Simulation summary

r2SCAN predicts that Cs2KRhF6 (Fm-3m) has a compression modulus of 41 GPa. r2SCAN+rVV10 predicts that Br6 Cs3 In2 K1 (C2/m, no. 12) has a theoretical direct band gap of 3.51 eV. r2SCAN+rVV10 gives the titanium carbide (100)/1L-WS2 junction an unrelaxed separation energy per unit area of 0.422 J/m^2, an interlayer distance of 3.20 Å, a contact work function of 4.66 eV and an E_vac(with sheet) − E_vac(without sheet) of -0.0444 eV. HSE06 gives Ti_i in O8 Sn3 Ti1 (Immm, no. 71) a ZPL energy for hole capture by the +3 charge state of 2.29 eV, a reorganisation energy λ for hole capture by a centre of charge +3 of 1.19 eV, an average phonon energy ⟨ħω⟩ for hole trapping at a defect of charge +3 of 74 meV, a lower limit on the Huang–Rhys factor for hole capture by a center of charge +3 of 16.2, a ΔE_b (classical, nonradiative hole capture, q = +3) of 0.26 eV and a vertical emission energy for radiative hole capture by the +3 state of 1.10 eV.